* orthorhombic Sc$_2$Au$_8$Zn (Immm): DFT (r2SCAN) Fermi-level DOS projected onto Sc 3d orbitals (per eV per Sc atom) 0.73, Fermi-level DOS projected onto Au 5d orbitals (per eV per Au atom) 0.057, Fermi-level DOS projected onto Zn 3d orbitals (per eV per Zn atom) 0.007
* trigonal CrSeS (P-3m1): hybrid DFT (HSE06) ion-clamped dielectric constant 26.5, index of refraction 5.14, linear birefringence 3.426, electronic zero-frequency reflectivity R(0) 0.455, α$_{el}$ 12.0 Å³ per formula unit
* orthorhombic Cd$_2$ZnSe$_2$S (Cmc2$_1$): r2SCAN + SOC spin-orbit splitting energy Δ$_0$ of the valence band 0.26 eV, valence-band spin-splitting energy 0.00 meV, conduction-band spin splitting 0.00 meV
* monoclinic MoIn (P2$_1$/m): DFT-PBEsol density of states N(E) averaged over approximately E$_F$ ± 0.2 eV 0.644 states/eV per atom, mean Fermi speed 4.601 10⁵ m/s, ħω_p (directional average) 4.859 eV, ρ$_{0λ}$ averaged over transport directions 11.01 10⁻¹⁶ Ω m²